WTc₃N₃Cl₉ (Cm, no. 8) was studied in r2SCAN+U+rVV10, where its volume of the conventional unit cell equals 656.3 Å³ and its number of formula units Z equals 2.

HfW₂AlC₂ (P6₃/mmc, no. 194) was studied in PET-OMat-S (machine-learned potential), where its volume of the conventional unit cell (12 atoms) equals 156.2 Å³.

Within MACE-MPA-0 (machine-learned potential), Hf₃ZrNb₂V₂N₈ (P1, no. 1) is found to have a volume of the conventional unit cell (16 atoms) of 176.6 Å³ and a volume per atom of 11.04 Å³.

Within r2SCAN+D3(BJ), CaCuO₂ (Cmmm, no. 65) is found to have a volume of the conventional unit cell of 184.0 Å³ and a number of formula units Z of 4.

Within r2SCAN, Al₂Te₃ (Cc, no. 9) is found to have a volume of the conventional unit cell (40 atoms) of 1307 Å³.

LaNi₂P₂ (I4/mmm, no. 139) was studied in MACE-MPA-0 (machine-learned potential), where its volume of the conventional unit cell equals 152.9 Å³, its number of formula units Z equals 2 and its volume per atom equals 15.29 Å³.

Cu₃In (Pm3̄m, no. 221) was studied in HSEsol, where its volume of the conventional unit cell (Z = 1) equals 54.84 Å³.

Within MACE-MPA-0 (machine-learned potential), Sr2Ru4Ge2AsP (Amm2) is found to have a volume of the conventional unit cell (20 atoms) of 389.6 Å³ and a volume per atom of 19.48 Å³.

LuScTa2O8 (Cm) was studied in SevenNet-0 (machine-learned potential), where its volume of the conventional unit cell equals 316.8 Å³ and its number of atoms in the cell equals 24.

Ti₃MoRu (Cmcm, no. 63) was studied in r2SCAN, where its volume of the conventional unit cell equals 311.6 Å³ and its number of formula units Z equals 4.

Within MACE-MPA-0 (machine-learned potential), Ga₄Sb₃P (P4̄3m, no. 215) is found to have a volume of the conventional unit cell of 218.2 Å³ and a number of formula units Z of 1.

Within PBEsol, Ca2TiGeN4 (I-4) (remark: doubtful: the cell's symmetry or starting geometry may have kept it from a lower structure) is found to have a volume of the conventional unit cell of 219.1 Å³, a number of formula units Z of 2 and a volume per atom of 13.69 Å³.

HfSnO₄ (R3̄m, no. 166) was studied in PBEsol, where its volume of the conventional unit cell (hexagonal axes) equals 194.3 Å³, its number of atoms in the cell equals 18 and its volume per atom equals 10.79 Å³.

Within r2SCAN, NbRhSb (F4̄3m, no. 216) is found to have a volume of the conventional unit cell (Z = 4) of 237.2 Å³.

Within PBE, Cd₂Sn₂STe₃ (Pmmm, no. 47) is found to have a volume of the conventional unit cell of 232.5 Å³ and a number of formula units Z of 1.

Within PBEsol, BaMoV2O8 (P-3m1) (remark: doubtful) is found to have a volume of the conventional unit cell of 187.6 Å³, a number of formula units Z of 1 and a volume per atom of 15.63 Å³.

AuInSn2 (P4mm) was studied in LDA, where its volume of the conventional unit cell equals 90.39 Å³ and its number of atoms in the cell equals 4.

cubic GeTe (Fm3̄m, no. 225) was studied in PBEsol, where its volume of the conventional unit cell equals 204.4 Å³ and its number of formula units Z equals 4.

Within LDA, TiAgCuAl (F-43m) is found to have a volume of the conventional unit cell (Z = 4) of 228.6 Å³ and a volume per atom of 14.29 Å³.

Within vdW-DF-C09, MgZn₃Ge₂O₈ (R3̄m, no. 166) is found to have a volume of the conventional unit cell (hexagonal axes) of 438.5 Å³, a number of formula units Z of 3 and a volume per atom of 10.44 Å³.

Within r2SCAN, MgB₁₆N₁₆ (P3m1, no. 156) is found to have a volume of the conventional unit cell of 201.0 Å³ and a number of atoms in the cell of 33.

Within PBEsol, Mn2CoNi (P4/mmm) is found to have a volume of the conventional unit cell (4 atoms) of 46.10 Å³ and a volume per atom of 11.52 Å³.

Within PBE+U, Eu₁₀RuHg₃ (P6₃/mmc, no. 194) is found to have a volume of the conventional unit cell (28 atoms) of 987.3 Å³.

Within LDA, ZnPbSe₂ (P4/mmm, no. 123) is found to have a volume of the conventional unit cell (Z = 1) of 93.29 Å³ and a volume per atom of 23.32 Å³.